Simulation summary

monoclinic CaMg₅ZnCu [C2/m]
functional: r2SCAN meta-GGA
unit cell volume (Z = 4): 706.0 Å³
volume per atom: 22.06 Å³

Cs2GeCl6 [Fm-3m]
functional: DFT (PBEsol)
conventional cell volume: 1062 Å³
number of atoms in the cell: 36
volume per atom: 29.51 Å³